First-principles data

AgPdTi$_2$F$_{11}$ (space group C2/m) / r²SCAN / electron effective mass m$_n$* (density of states) 20 m_0 / effective DOS N$_c$ (T = 300 K) 2.2e+21 cm^-3 / energy offset of the next same-spin conduction band 0.10 eV / valence-band hole effective mass 5.0 m_0 / valence band DOS mass 14 m_0 / N$_V$ (300 K) 1.3e+21 cm^-3